With AM05, we obtain for HgZnSeTe in C2 (P1 order with 67% unlike pairs) (remark: doubtful: it includes the strain energy of another functional's geometry) an energy relative to the Cc ordering of 5.939 meV atom⁻¹.